First-principles data

We ran r2SCAN with HSE06's shift on a-AlBTiOx (Al:B:Ti = 59:25:16) (remark: a learned potential made the glass) and found that its calculated optical band gap (Tauc) is 4.360 eV and its refractive index at 633 nm is 1.758.
When a-Si-Ba-Ca-O-N (cation ratio Si:Ba:Ca = 56:31:13, N/(N+O) = 0.14) is calculated with r2SCAN with HSE06's shift (remark: a learned potential made the glass), the calculated optical band gap (Tauc) is 5.27 eV and the refractive index at 633 nm is 1.707.
We ran r2SCAN with HSE06's shift on a-ZrLaGeOx (Zr:La:Ge = 50:34:16) (remark: a learned potential made the glass) and found that its calculated optical band gap (Tauc) is 5.255 eV and its refractive index at 633 nm is 2.080.
We ran r2SCAN with HSE06's shift on a-SiMgOx (Si:Mg = 73:27) (remark: a learned potential made the glass) and found that its calculated optical band gap (Tauc) is 6.467 eV and its refractive index at 633 nm is 1.520.
When a-Ge–Te–S (31 at.% Ge, 29 at.% Te and 40 at.% S) is calculated with r2SCAN with HSE06's shift (remark: a learned potential made the glass; this method failed a lab check: Tauc gap, between like materials), the calculated optical band gap (Tauc) is 0.893 eV.
We ran r2SCAN with HSE06's shift on a-ZrGaTeOx (Zr:Ga:Te = 70:10:20) (remark: a learned potential made the glass) and found that its calculated optical band gap (Tauc) is 4.24 eV and its refractive index at 633 nm is 2.156.
When a-(Hf0.67Zr0.33)O2 is calculated with r2SCAN with HSE06's shift (remark: a learned potential made the glass), the calculated optical band gap (Tauc) is 5.256 eV and the refractive index at 633 nm is 2.118.
We ran r2SCAN with HSE06's shift on a-Ge–As–Te–Se (35 at.% Ge, 24 at.% As, 28 at.% Te and 13 at.% Se) (remark: a learned potential made the glass; this method failed a lab check: Tauc gap, between like materials) and found that its calculated optical band gap (Tauc) is 0.695 eV.
When a-Si-Al-O-N (cation ratio Si:Al = 94:6, N/(N+O) = 0.38) is calculated with r2SCAN with HSE06's shift (remark: a learned potential made the glass), the calculated optical band gap (Tauc) is 5.251 eV and the refractive index at 633 nm is 1.666.
We ran r2SCAN with HSE06's shift on amorphous Zr-doped HfO2 (11 cation % Zr) (remark: a learned potential made the glass) and found that its calculated optical band gap (Tauc) is 5.35 eV and its refractive index at 633 nm is 2.106.
When a-In–Te–Se–S (12 at.% In, 71 at.% Te, 6 at.% Se and 11 at.% S) is calculated with r2SCAN with HSE06's shift (remark: a learned potential made the glass; this method failed a lab check: Tauc gap, between like materials), the calculated optical band gap (Tauc) is 0.575 eV.
We ran r2SCAN with HSE06's shift on amorphous Si59Mg41 oxide (remark: a learned potential made the glass) and found that its calculated optical band gap (Tauc) is 6.056 eV and its refractive index at 633 nm is 1.559.
When a-Ge–Te–Se (38 at.% Ge, 28 at.% Te and 34 at.% Se) is calculated with r2SCAN with HSE06's shift (remark: a learned potential made the glass; this method failed a lab check: Tauc gap, between like materials), the calculated optical band gap (Tauc) is 0.717 eV.
When a-HfSiAlOx (Hf:Si:Al = 48:35:17) is calculated with r2SCAN with HSE06's shift (remark: a learned potential made the glass), the calculated optical band gap (Tauc) is 5.853 eV and the refractive index at 633 nm is 1.813.
We ran r2SCAN with HSE06's shift on amorphous Al62B38 oxynitride with 49% N (remark: a learned potential made the glass) and found that its calculated optical band gap (Tauc) is 4.633 eV and its refractive index at 633 nm is 1.825.
We ran r2SCAN with HSE06's shift on a-Si-Al-O-N (cation ratio Si:Al = 84:16, N/(N+O) = 0.1) (remark: a learned potential made the glass) and found that its calculated optical band gap (Tauc) is 6.385 eV and its refractive index at 633 nm is 1.532.
When a-SiPAlOx (Si:P:Al = 64:23:13) is calculated with r2SCAN with HSE06's shift (remark: a learned potential made the glass), the calculated optical band gap (Tauc) is 7.369 eV and the refractive index at 633 nm is 1.485.
We ran r2SCAN with HSE06's shift on amorphous hafnium titanium silicon oxide (Ti/(Hf+Ti+Si) = 0.18, Si/(Hf+Ti+Si) = 0.08) (remark: a learned potential made the glass) and found that its calculated optical band gap (Tauc) is 4.314 eV and its refractive index at 633 nm is 2.079.
When a-Si-Zr-O-N (cation ratio Si:Zr = 93:7, N/(N+O) = 0.87) is calculated with r2SCAN with HSE06's shift (remark: a learned potential made the glass), the calculated optical band gap (Tauc) is 3.64 eV and the refractive index at 633 nm is 2.032.